Simulation summary

Within MACE-MPA-0 (machine-learned potential), tetragonal Ga5RhU (space group P4/mmm) (+0.8% uniaxial strain along [100]) is found to have an energy relative to the unstrained cell of 0.621 meV/atom and a uniaxial stress, positive in tension of 1.341 GPa.
hexagonal AgAlO2 (silver aluminate) (space group P63/mmc) (-0.75% biaxial strain in the (11-20) plane) was studied in GAM, where its energy relative to the unstrained cell equals 1.606 meV/atom and its mean in-plane stress, positive in tension equals -2.659 GPa.
La2Zn2PSbO2 (space group P4mm) (+3% uniaxial strain along [100]) was studied in r²SCAN+SOC, where its energy relative to the unstrained cell equals 7.422 meV/atom and its uniaxial stress, positive in tension equals 3.894 GPa.
Within GGA-PBEsol, orthorhombic BrClO4Pb2Sb2 (space group Amm2) (+0.8% uniaxial strain along [001]) is found to have an energy relative to the unstrained cell of 0.163 meV/atom and a uniaxial stress, positive in tension of 0.343 GPa.
Within PET-OMat-S (machine-learned potential), orthorhombic Al3AsBP3 (space group Pmm2) (-1% biaxial strain in the (001) plane) is found to have an energy relative to the unstrained cell of 1.821 meV/atom and a mean in-plane stress, positive in tension of -1.567 GPa.
WMo2S2Te4 (space group P3m1) (+1% uniaxial strain along [11-20]) was studied in rev-vdW-DF2, where its energy relative to the unstrained cell equals 0.978 meV/atom and its uniaxial stress, positive in tension equals 1.390 GPa.